Computed values

compound  space group  case  functional  result
MnTa2Se4  C2/m  at 600 K  r2SCAN  cubic force at classical thermal amplitudes (% of harmonic) 22; percentage of the inverse lifetime of heat-carrying phonons due to four-phonon collisions 11; coherence contribution to lattice thermal conductivity in percent 10
orthorhombic MgMnO₄Zn  Imma  temp. 600 K  r²SCAN+U  cubic force at classical thermal amplitudes (% of harmonic) 22; percentage of the inverse lifetime of heat-carrying phonons due to four-phonon collisions 9; coherence contribution to lattice thermal conductivity in percent 7
HgCd2Se3  Cc  at 300 K  r²SCAN+rVV10  cubic force at classical thermal amplitudes (% of harmonic) 26; percentage of the inverse lifetime of heat-carrying phonons due to four-phonon collisions 36
full-Heusler Fe₂GeTi  -  temp. 600 K  r2SCAN  cubic force at classical thermal amplitudes (% of harmonic) 14; percentage of the inverse lifetime of heat-carrying phonons due to four-phonon collisions 18; coherence contribution to lattice thermal conductivity in percent 1